First-principles data

We ran PET-OMAD-S+D3(BJ) (machine-learned potential) on ordered In0.75Al0.25P in P-4m2 and found that its conventional cell volume (8 atoms) is 187.2 Å³. When xenotime-type scandium phosphate is calculated with DFT-PBEsol, the conventional cell volume is 249.5 Å³, the number of atoms in the cell is 24 and the volume per atom is 10.40 Å³. When copper iron sulfide (CuFeS4) in P2_1/c is calculated with DFT-r2SCAN, the conventional cell volume is 175.0 Å³ and the number of formula units Z is 2. We ran MEAM (force field) on intermetallic PtCu5 in Cmmm and found that its conventional cell volume (Z = 2) is 148.8 Å³ and its volume per atom is 12.40 Å³. We ran rVV10 on Sc4Se3SCl4 in Fmm2 and found that its conventional cell volume is 1179 Å³ and its number of atoms in the cell is 48. We ran DFT-PBE on hafnium tungsten molybdenum carbide (HfW2Mo3C6) in P3m1 and found that its conventional cell volume (Z = 1) is 129.7 Å³. When iron scandium selenide (FeScSe3) in P-6m2 is calculated with r2SCAN+rVV10, the conventional cell volume is 114.8 Å³ and the number of formula units Z is 1. We ran DFT-r2SCAN on lanthanum thallium telluride (La2TlTe) in Cmcm and found that its conventional cell volume is 541.5 Å³, its number of atoms in the cell is 16 and its volume per atom is 33.84 Å³. When Te2Se in R3m is calculated with rev-vdW-DF2, the conventional cell volume (hexagonal axes) is 277.7 Å³ and the number of formula units Z is 3. When fcc copper is calculated with EAM (force field), the conventional cell volume (4 atoms) is 47.24 Å³. We ran vdW-DF2 on CSe2 (carbon diselenide) in Pa-3 and found that its conventional cell volume is 397.9 Å³ and its number of atoms in the cell is 12. When HgZn7Se4S4 in Pm is calculated with SevenNet-l3i5 (machine-learned potential), the conventional cell volume is 364.2 Å³ and the number of atoms in the cell is 16. When In2AsSb in P3m1 is calculated with RPBE+D3, the conventional cell volume is 130.6 Å³ and the number of formula units Z is 1. When α-germanium selenide in Pnma is calculated with DFT-HSE06, the conventional cell volume (Z = 4) is 192.2 Å³. When high quartz (silica) is calculated with DFT-r2SCAN, the conventional cell volume (9 atoms) is 122.8 Å³. When intermetallic LaCu2Al in R-3m is calculated with DFT-r2SCAN, the conventional cell volume (hexagonal axes) is 238.1 Å³, the number of atoms in the cell is 12 and the volume per atom is 19.84 Å³.